According to r2SCAN, Pt12Ge5 (I4/m) has a net moment per formula unit of 0.00 μB.